First-principles data

Within PBEsol+DMFT, tetragonal Co5Fe3Mn2 in P4/mmm (under an applied pressure of 12 GPa) is found to have an electronic heat capacity coefficient γ of 78.43 mJ/(mol K²). A15 Cr3Pt in Pm-3n was studied in PBEsol+DMFT, where its electronic heat capacity coefficient γ equals 22.604 mJ/(mol K²). tetragonal FeLaSi3 in I4mm (-1.5% strain applied along the [110] axis) was studied in PBEsol+DMFT, where its electronic heat capacity coefficient γ equals 5.865 mJ/(mol K²). Within PBEsol+DMFT, the (0001) surface of TaW2Mo2 in R-3m (13.7 Å film) is found to have an electronic heat capacity coefficient γ of 8.770 mJ/(mol K²). Within PBEsol+DMFT, orthorhombic B4Mn in Pnnm (+1% (100) biaxial strain) is found to have an electronic heat capacity coefficient γ of 10.235 mJ/(mol K²). Within PBEsol+DMFT, CaMgTi4O8 in Amm2 is found to have an electronic heat capacity coefficient γ of 25.51 mJ/(mol K²). trigonal S3Se5VW3 in P3m1 was studied in PBEsol+DMFT, where its electronic heat capacity coefficient γ equals 14.03 mJ/(mol K²). hexagonal Al3Co in P6_3/mmc (+2.25% strain applied along the [0001] axis) was studied in PBEsol+DMFT, where its electronic heat capacity coefficient γ equals 1.996 mJ/(mol K²). tetragonal CaCuRuSi2 in I-4m2 was studied in PBEsol+DMFT, where its electronic heat capacity coefficient γ equals 6.620 mJ/(mol K²). Within PBEsol+DMFT, tetragonal CuRh2 in I4/mmm (at the lattice parameters of Au2Cu) is found to have an electronic heat capacity coefficient γ of 18.474 mJ/(mol K²). Within PBEsol+DMFT, orthorhombic Co5Nb in Cmmm is found to have an electronic heat capacity coefficient γ of 58.278 mJ/(mol K²). tetragonal BiMoSb in I4/mmm (+0.5% (001) biaxial strain) was studied in PBEsol+DMFT, where its electronic heat capacity coefficient γ equals 3.696 mJ/(mol K²).